First-principles data

Compound	Symmetry	Case	Theory	Remark	Result
SnTe	Pnma	N on Te's site, in the growth that favours it most	r²SCAN+rVV10 with HSE06 band edges	-	E_form at the VBM (q = 0) 2.50 eV; E_form at the VBM (q = -1) 2.50 eV
TiTa4Mo	C2/m, No. 12	-	r²SCAN	metallic, and in good metals electrons carry most of the heat	B/G ratio 2.95; vl 4.51 km/s; sound velocity vT (shear mode) 2.18 km/s; average acoustic velocity 2.45 km/s; Debye temperature θD 282 K; minimum lattice thermal conductivity κ_min 0.74 W m⁻¹ K⁻¹